Simulation summary

When n-type conduction in KAlH4P4O14 (P-1) is calculated with r²SCAN + spin-orbit coupling, the Seebeck coefficient S at T = 600 K and doping concentration 1e+18 cm⁻³ is -500 μV/K, the Seebeck coefficient S at T = 600 K and doping concentration 1e+19 cm⁻³ is -304 μV/K and the Seebeck coefficient S at T = 600 K and doping concentration 1e+20 cm⁻³ is -129 μV/K.
When p-type transport in NaAuF4 (sodium gold fluoride) (I4/mcm) is calculated with HSE06 + spin-orbit coupling, the Seebeck coefficient S at T = 600 K and doping concentration 1e+18 cm⁻³ is 846 μV/K, the Seebeck coefficient S at T = 600 K and doping concentration 1e+19 cm⁻³ is 648 μV/K, the Seebeck coefficient S at T = 600 K and doping concentration 1e+20 cm⁻³ is 450 μV/K and the Seebeck coefficient S at T = 600 K and doping concentration 1e+21 cm⁻³ is 255 μV/K.
When n-type conduction in NaGaCr2O8 (sodium gallium chromium oxide) (C2/m) is calculated with HSE06 + spin-orbit coupling, the Seebeck coefficient S at T = 600 K and doping concentration 1e+18 cm⁻³ is -760 μV/K, the Seebeck coefficient S at T = 600 K and doping concentration 1e+19 cm⁻³ is -561 μV/K, the Seebeck coefficient S at T = 600 K and doping concentration 1e+20 cm⁻³ is -364 μV/K and the Seebeck coefficient S at T = 600 K and doping concentration 1e+21 cm⁻³ is -172 μV/K.
When holes in SrGa2Te4 (Cccm) is calculated with HSE06 + spin-orbit coupling, the Seebeck coefficient S at T = 600 K and doping concentration 1e+18 cm⁻³ is 562 μV/K, the Seebeck coefficient S at T = 600 K and doping concentration 1e+19 cm⁻³ is 366 μV/K, the Seebeck coefficient S at T = 600 K and doping concentration 1e+20 cm⁻³ is 189 μV/K and the Seebeck coefficient S at T = 600 K and doping concentration 1e+21 cm⁻³ is 78 μV/K.
When electrons in Sr3Al3NbSi2O14 (P321) is calculated with HSE06 + spin-orbit coupling (remark: The electrons are so heavy that they may hop rather than move in bands, which the calculation assumes), the Seebeck coefficient S at T = 600 K and doping concentration 1e+18 cm⁻³ is -798 μV/K, the Seebeck coefficient S at T = 600 K and doping concentration 1e+19 cm⁻³ is -600 μV/K, the Seebeck coefficient S at T = 600 K and doping concentration 1e+20 cm⁻³ is -401 μV/K and the Seebeck coefficient S at T = 600 K and doping concentration 1e+21 cm⁻³ is -196 μV/K.
When p-type transport in Ca5Ga6O14 (calcium gallium oxide) (Cmc2_1) is calculated with r²SCAN + spin-orbit coupling (remark: The holes are so heavy that they may hop rather than move in bands, which the calculation assumes), the Seebeck coefficient S at T = 600 K and doping concentration 1e+18 cm⁻³ is 783 μV/K, the Seebeck coefficient S at T = 600 K and doping concentration 1e+19 cm⁻³ is 585 μV/K, the Seebeck coefficient S at T = 600 K and doping concentration 1e+20 cm⁻³ is 386 μV/K and the Seebeck coefficient S at T = 600 K and doping concentration 1e+21 cm⁻³ is 188 μV/K.
When p-type transport in beta-BaP2O6 is calculated with r²SCAN + spin-orbit coupling (remark: The holes are so heavy that they may hop rather than move in bands, which the calculation assumes), the Seebeck coefficient S at T = 600 K and doping concentration 1e+18 cm⁻³ is 793 μV/K, the Seebeck coefficient S at T = 600 K and doping concentration 1e+19 cm⁻³ is 595 μV/K, the Seebeck coefficient S at T = 600 K and doping concentration 1e+20 cm⁻³ is 396 μV/K and the Seebeck coefficient S at T = 600 K and doping concentration 1e+21 cm⁻³ is 196 μV/K.
We ran HSE06 + spin-orbit coupling on holes in BaTl2 (P63/mmc) and found that its Seebeck coefficient S at T = 600 K and doping concentration 1e+18 cm⁻³ is -28 μV/K, its Seebeck coefficient S at T = 600 K and doping concentration 1e+19 cm⁻³ is -27 μV/K and its Seebeck coefficient S at T = 600 K and doping concentration 1e+21 cm⁻³ is 18 μV/K.
When n-type conduction in SrBiGaO5 (strontium bismuth gallium oxide) (C2/c) is calculated with r²SCAN + spin-orbit coupling, the Seebeck coefficient S at T = 600 K and doping concentration 1e+18 cm⁻³ is -462 μV/K, the Seebeck coefficient S at T = 600 K and doping concentration 1e+19 cm⁻³ is -268 μV/K and the Seebeck coefficient S at T = 600 K and doping concentration 1e+20 cm⁻³ is -105 μV/K.
When n-type conduction in KHgF3 (potassium mercury fluoride) (Pm-3m) is calculated with r²SCAN + spin-orbit coupling (remark: The undoped crystal's own electrons and holes change the coefficient by 10 μV/K or more up to 10¹⁸ per cm³ at 900 K, and the second set's often at heavier doping and lower temperature too. Those values hang on the gap, and on giving electrons and holes the same relaxation time. r2SCAN usually makes a gap too narrow. HSE06 gives these bands a gap of 2.16 eV), the Seebeck coefficient S at T = 600 K and doping concentration 1e+18 cm⁻³ is -460 μV/K, the Seebeck coefficient S at T = 600 K and doping concentration 1e+19 cm⁻³ is -266 μV/K and the Seebeck coefficient S at T = 600 K and doping concentration 1e+20 cm⁻³ is -100 μV/K.
When n-type conduction in ordered W0.5Mo0.5S2 (P-6m2) is calculated with HSE06 + spin-orbit coupling, the Seebeck coefficient S at T = 600 K and doping concentration 1e+18 cm⁻³ is -636 μV/K, the Seebeck coefficient S at T = 600 K and doping concentration 1e+19 cm⁻³ is -439 μV/K, the Seebeck coefficient S at T = 600 K and doping concentration 1e+20 cm⁻³ is -249 μV/K and the Seebeck coefficient S at T = 600 K and doping concentration 1e+21 cm⁻³ is -111 μV/K.
We ran r²SCAN + spin-orbit coupling on p-type transport in ε-Ag2V4O11 (remark: The undoped crystal's own electrons and holes change the coefficient by 10 μV/K or more up to 10¹⁸ per cm³ at 600 K and up to 10²⁰ at 900 K, and the second set's often at heavier doping and lower temperature too. Those values, of which some even have their sign reversed, hang on the gap, and on giving electrons and holes the same relaxation time. r2SCAN usually makes a gap too narrow. HSE06 gives these bands a gap of 1.87 eV) and found that its Seebeck coefficient S at T = 600 K and doping concentration 1e+18 cm⁻³ is 412 μV/K, its Seebeck coefficient S at T = 600 K and doping concentration 1e+19 cm⁻³ is 556 μV/K, its Seebeck coefficient S at T = 600 K and doping concentration 1e+20 cm⁻³ is 363 μV/K and its Seebeck coefficient S at T = 600 K and doping concentration 1e+21 cm⁻³ is 167 μV/K.
When p-type transport in KSrNb2O6F (Immm) is calculated with HSE06 + spin-orbit coupling, the Seebeck coefficient S at T = 600 K and doping concentration 1e+18 cm⁻³ is 671 μV/K, the Seebeck coefficient S at T = 600 K and doping concentration 1e+19 cm⁻³ is 473 μV/K, the Seebeck coefficient S at T = 600 K and doping concentration 1e+20 cm⁻³ is 277 μV/K and the Seebeck coefficient S at T = 600 K and doping concentration 1e+21 cm⁻³ is 98 μV/K.
We ran r²SCAN + spin-orbit coupling on n-type conduction in Ag2AlF5 (silver aluminum fluoride) (Immm) and found that its Seebeck coefficient S at T = 600 K and doping concentration 1e+18 cm⁻³ is -514 μV/K, its Seebeck coefficient S at T = 600 K and doping concentration 1e+19 cm⁻³ is -318 μV/K and its Seebeck coefficient S at T = 600 K and doping concentration 1e+20 cm⁻³ is -139 μV/K.
When holes in Cu2HgSnSe3S (Cm) is calculated with r²SCAN + spin-orbit coupling (remark: The undoped crystal's own electrons and holes change the coefficient by 10 μV/K or more up to 10¹⁹ per cm³ at 300 K, up to 10²⁰ at 600 K and up to 10²⁰ at 900 K, and the second set's often at heavier doping and lower temperature too. Those values, of which some even have their sign reversed, hang on the gap, and on giving electrons and holes the same relaxation time. r2SCAN can close a real gap. HSE06 gives these bands a gap of 0.40 eV), the Seebeck coefficient S at T = 600 K and doping concentration 1e+18 cm⁻³ is -48 μV/K, the Seebeck coefficient S at T = 600 K and doping concentration 1e+19 cm⁻³ is -2 μV/K, the Seebeck coefficient S at T = 600 K and doping concentration 1e+20 cm⁻³ is 209 μV/K and the Seebeck coefficient S at T = 600 K and doping concentration 1e+21 cm⁻³ is 115 μV/K.
We ran HSE06 + spin-orbit coupling on n-type conduction in Sr2ZnF6 (strontium zinc fluoride) (Cmce) and found that its Seebeck coefficient S at T = 600 K and doping concentration 1e+18 cm⁻³ is -520 μV/K, its Seebeck coefficient S at T = 600 K and doping concentration 1e+19 cm⁻³ is -324 μV/K, its Seebeck coefficient S at T = 600 K and doping concentration 1e+20 cm⁻³ is -144 μV/K and its Seebeck coefficient S at T = 600 K and doping concentration 1e+21 cm⁻³ is -38 μV/K.
We ran HSE06 + spin-orbit coupling on n-type conduction in Ca3Ge2P4 (P2_1/c) and found that its Seebeck coefficient S at T = 600 K and doping concentration 1e+18 cm⁻³ is -614 μV/K, its Seebeck coefficient S at T = 600 K and doping concentration 1e+19 cm⁻³ is -416 μV/K, its Seebeck coefficient S at T = 600 K and doping concentration 1e+20 cm⁻³ is -226 μV/K and its Seebeck coefficient S at T = 600 K and doping concentration 1e+21 cm⁻³ is -67 μV/K.
We ran HSE06 + spin-orbit coupling on electrons in CaZnSn (P63/mmc) and found that its Seebeck coefficient S at T = 600 K and doping concentration 1e+18 cm⁻³ is -55 μV/K, its Seebeck coefficient S at T = 600 K and doping concentration 1e+19 cm⁻³ is -57 μV/K, its Seebeck coefficient S at T = 600 K and doping concentration 1e+20 cm⁻³ is -67 μV/K and its Seebeck coefficient S at T = 600 K and doping concentration 1e+21 cm⁻³ is -79 μV/K.
When n-type conduction in Ga2GeO5 (Cmcm) is calculated with HSE06 + spin-orbit coupling, the Seebeck coefficient S at T = 600 K and doping concentration 1e+18 cm⁻³ is -423 μV/K, the Seebeck coefficient S at T = 600 K and doping concentration 1e+19 cm⁻³ is -231 μV/K and the Seebeck coefficient S at T = 600 K and doping concentration 1e+20 cm⁻³ is -79 μV/K.
When n-type conduction in HfTi2Ni4As4 (hafnium titanium nickel arsenide) (Pm) is calculated with r²SCAN + spin-orbit coupling (remark: The undoped crystal's own electrons and holes change the coefficient by 10 μV/K or more up to 10²¹ per cm³ at 300 K, up to 10²¹ at 600 K and up to 10²¹ at 900 K, and the second set's often at heavier doping and lower temperature too. Those values hang on the overlap, and on giving electrons and holes the same relaxation time. r2SCAN can close a real gap. HSE06 gives these bands no gap), the Seebeck coefficient S at T = 600 K and doping concentration 1e+18 cm⁻³ is -2 μV/K, the Seebeck coefficient S at T = 600 K and doping concentration 1e+19 cm⁻³ is -3 μV/K, the Seebeck coefficient S at T = 600 K and doping concentration 1e+20 cm⁻³ is -6 μV/K and the Seebeck coefficient S at T = 600 K and doping concentration 1e+21 cm⁻³ is -36 μV/K.
When n-type conduction in AgZnGaTe3 (silver zinc gallium telluride) (Cm) is calculated with HSE06 + spin-orbit coupling, the Seebeck coefficient S at T = 600 K and doping concentration 1e+18 cm⁻³ is -414 μV/K, the Seebeck coefficient S at T = 600 K and doping concentration 1e+19 cm⁻³ is -246 μV/K and the Seebeck coefficient S at T = 600 K and doping concentration 1e+20 cm⁻³ is -129 μV/K.
When n-type conduction in BaSb2B4O12 (C2/c) is calculated with r²SCAN + spin-orbit coupling, the Seebeck coefficient S at T = 600 K and doping concentration 1e+18 cm⁻³ is -540 μV/K, the Seebeck coefficient S at T = 600 K and doping concentration 1e+19 cm⁻³ is -344 μV/K and the Seebeck coefficient S at T = 600 K and doping concentration 1e+20 cm⁻³ is -163 μV/K.
When n-type conduction in NH4Ge3O4(BO4) (P-1) is calculated with HSE06 + spin-orbit coupling, the Seebeck coefficient S at T = 600 K and doping concentration 1e+18 cm⁻³ is -493 μV/K, the Seebeck coefficient S at T = 600 K and doping concentration 1e+19 cm⁻³ is -298 μV/K and the Seebeck coefficient S at T = 600 K and doping concentration 1e+20 cm⁻³ is -124 μV/K.
We ran HSE06 + spin-orbit coupling on n-type conduction in CsAlF4·2H2O (C2/c) and found that its Seebeck coefficient S at T = 600 K and doping concentration 1e+18 cm⁻³ is -494 μV/K, its Seebeck coefficient S at T = 600 K and doping concentration 1e+19 cm⁻³ is -299 μV/K and its Seebeck coefficient S at T = 600 K and doping concentration 1e+20 cm⁻³ is -124 μV/K.